Simulation summary

When ordered Sc<sub>0.75</sub>Al<sub>0.25</sub>N (space group Cmmm) is calculated with PET-OMAD-S (machine-learned potential), the volume of the unit cell is 167.7 Å³ and the number of atoms in the cell is 16.